According to DFT (PBE), trigonal TaVCN (P3m1, #156) has a unit-cell volume of 40.76 Å³ and a number of atoms in the cell of 4. According to DFT (PBEsol), tetragonal MnRh₅Cu₂ (I4/mmm, #139) has a unit-cell volume of 204.7 Å³, a number of formula units Z of 2 and a volume per atom of 12.80 Å³. At the PBE+U level, orthorhombic ErFeO₃ (Pnma, #62) shows a unit-cell volume (Z = 4) of 227.0 Å³. According to rev-vdW-DF2, orthorhombic Ba₅Se₄Te (Immm, #71) has a unit-cell volume of 767.5 Å³ and a number of atoms in the cell of 20. According to r2SCAN+rVV10, monoclinic CuSe₂Br (P2₁/c, #14) has a unit-cell volume of 400.2 Å³ and a number of formula units Z of 4. According to optB88-vdW, cubic Ni₂Al (Fd-3m, #227) has a unit-cell volume of 292.2 Å³, a number of formula units Z of 8 and a volume per atom of 12.18 Å³. At the r2SCAN+rVV10 level, rhombohedral Bi₃Se₄ (R-3m, #166) shows a unit-cell volume (hexagonal axes) of 610.9 Å³, a number of atoms in the cell of 21 and a volume per atom of 29.09 Å³. According to r2SCAN+rVV10, hexagonal TlPuS₂ (P6₃/mmc, #194) has a unit-cell volume of 215.4 Å³ and a number of atoms in the cell of 8. According to r2SCAN+D3(BJ), Sb2TeSeBr2 (Pm) has a unit-cell volume of 190.3 Å³ and a number of atoms in the cell of 6. According to PET-OMAD-S (machine-learned potential), Ru2AlGe (P4/mmm) has a unit-cell volume (4 atoms) of 52.69 Å³. According to hybrid DFT (HSE06), rhombohedral BiBO₃ (R3, #146) has a unit-cell volume (hexagonal axes, 15 atoms) of 205.7 Å³ and a volume per atom of 13.71 Å³. At the EAM (force field) level, NiCu3 (I4/mmm) shows a unit-cell volume of 92.87 Å³ and a number of formula units Z of 2. At the DFT (r2SCAN) level, Sc2TiO5 (Cmcm) shows a unit-cell volume (32 atoms) of 399.7 Å³ and a volume per atom of 12.49 Å³. At the Tersoff (force field) level, BC8 Ge shows a unit-cell volume (16 atoms) of 335.6 Å³. According to DFT (r2SCAN), rhombohedral MgCdPt₂O₆ (R3, #146) has a unit-cell volume (hexagonal axes) of 335.0 Å³, a number of formula units Z of 3 and a volume per atom of 11.17 Å³. At the hybrid DFT (HSE06) level, orthorhombic AgHg₂BSe₃S (Pmn2₁, #31) shows a unit-cell volume of 372.5 Å³, a number of formula units Z of 2 and a volume per atom of 23.28 Å³. At the DFT (r2SCAN) level, B2 RhAl (Pm-3m) shows a unit-cell volume of 26.40 Å³ and a number of atoms in the cell of 2. At the DFT (PBEsol) level, rhombohedral Ga₄C₃ (R-3m, #166) shows a unit-cell volume (hexagonal axes) of 257.2 Å³, a number of atoms in the cell of 21 and a volume per atom of 12.25 Å³. According to DFT (PBEsol), triclinic Au₈ZnAl₂ (P-1, #2) has a unit-cell volume (Z = 1) of 183.9 Å³. At the DFT (r2SCAN) level, tetragonal Ti₂BeGe₃Te (P4/nmm, #129) shows a unit-cell volume (Z = 2) of 242.8 Å³ and a volume per atom of 17.34 Å³. According to TM, rhombohedral Zr₅Cd₂C₃ (R-3m, #166) has a unit-cell volume (hexagonal axes) of 512.0 Å³ and a number of atoms in the cell of 30. According to PET-MAD-S 1.6 (machine-learned potential), monoclinic SnGeSi₂O₈ (C2/m, #12) has a unit-cell volume (24 atoms) of 220.3 Å³. According to DFT (r2SCAN), tetragonal spinel CuMn₂O₄ has a unit-cell volume of 286.7 Å³, a number of atoms in the cell of 28 and a volume per atom of 10.24 Å³. At the r2SCAN0 level, cubic FeV₂O₄ shows a unit-cell volume (Z = 8) of 603.1 Å³.